Simulation summary

| formula | symmetry | case | theory | remark | result |
|---|---|---|---|---|---|
| Cu$_8$Al | I4/mmm, No. 139 | - | DFT (r2SCAN) | - | plasma energy 8.16 eV; Fermi-surface rms average of v$_F$ 10.1 ×10⁵ m/s; λ × ρ$_0$ 7.70 ×10⁻¹⁶ Ω m²; minimum plasma energy ħω_p 8.04 eV; largest principal plasma frequency 8.40 eV; resistivity scaling figure of merit ρλ for the best axis 7.29 ×10⁻¹⁶ Ω m² |
| La$_4$Se$_3$SAt$_4$ | Cm, No. 8 | - | HSE06+D3(BJ) | - | volume per atom 36 A^3/atom |
| CdGaSbSe | R3m, No. 160 | - | r2SCAN+rVV10 | without LO-TO splitting | top zone-centre optical mode 227 cm^-1 |
| Sr24TaV15O64 | R3m | - | hybrid DFT (HSE06) | - | calculated E$_{gap}$ 5.3 eV |
| Sn$_2$GeSi$_9$ | P3m1, No. 156 | uniaxially strained by +2.4% along [0001] | DFT (LDA) | - | N(E) within ~0.4 eV of E$_F$ 0.141 states/eV per atom |
| Ti2Ni-type Hf$_2$Co | - | - | DFT (r2SCAN) | - | unscreened Drude plasma energy 1.91 eV; position of the lowest plasmon resonance 18.28 eV; solar energy absorption of an opaque layer 43 %; light transmittance τ$_v$ of a 10 nm layer 19 %; absorptive part ε$_2$ of the interband dielectric function averaged from 800 to 2500 nm 42 |
| P63mc BeO(10-10) on Pbcm TlF(100) | - | - | r2SCAN+rVV10 with HSE06 band edges | - | valence band lineup (film measured from the substrate) -2.40 eV; conduction band lineup (film measured from the substrate) 3.70 eV |
| Mo$_2$RhPt | Pmm2, No. 25 | - | DFT (r2SCAN) | - | elastic constant C$_{44}$ 152 GPa; elastic constant C$_{55}$ 137 GPa; elastic constant C$_{66}$ 144 GPa |
| Ba$_2$CrTiO$_6$ | I4/mmm, No. 139 | - | r2SCAN+U | - | Cr quadrupolar coupling constant C$_Q$ (absolute value) 24.1 MHz; highest-frequency Cr NQR line 12.0 MHz; zz component of the Ti electric-field-gradient tensor in its principal axis system -3.35 ×10²¹ V/m²; asymmetry parameter of the electric field gradient at Ti 0.00; Ti quadrupolar coupling constant C$_Q$ (absolute value) 20.0 MHz; highest-frequency Ti NQR line 4.28 MHz |
| Rb$_3$Dy$_3$TeS$_8$ | R$\bar{3}$m, No. 166 | - | r2SCAN+rVV10 | 4f levels left out | energy above the convex hull 14 meV atom⁻¹; ρ$_{calc}$ 4.41 g/cm³; formation enthalpy with spin-orbit coupling -1.734 eV per atom |
| KBa$_2$TeO$_6$ | P2$_1$/c, No. 14 | - | DFT (r2SCAN) | - | total spin moment (SOC included) 1.00 μB per formula unit |
| Er2FeSi2 | C2/m | - | DFT (r2SCAN) | 4f moments left out | d ln μ/d ln V of the magnetic moment μ 1.28; bulk modulus B 99.4 GPa |